Simulation summary

compound & space group & functional & result \\
\hline
4H-SrMnO3 & - & DFT (r2SCAN) & volume of the unit cell (Z = 4) 231.8 Å³ \\
Ba7Ca16BeBr48 & No. 8 & r2SCAN0 & cell volume (144 atoms) 5269 Å³ \\
Sc4MgNi2Pd2 & No. 139 & BEEF-vdW & unit cell volume (Z = 2) 320.8 Å³ \\
ZnBe2MoN4 & Pmn21 & r2SCAN+rVV10 & cell volume V 157.1 Å³; number of formula units Z 2; volume per atom 9.820 Å³ \\
PtGaS & P21 & DFT (PBEsol) & volume of the unit cell (12 atoms) 203.4 Å³ \\
In4C2SSe & No. 82 & optB88-vdW & volume of the unit cell 350.5 Å³; number of atoms in the cell 16 \\
Pb3SnSe4 & No. 12 & DFT (PBEsol) & unit-cell volume 445.4 Å³; number of atoms in the cell 16 \\
AlF3 & No. 62 & DFT (r2SCAN) & cell volume 158.2 Å³; number of atoms in the cell 16 \\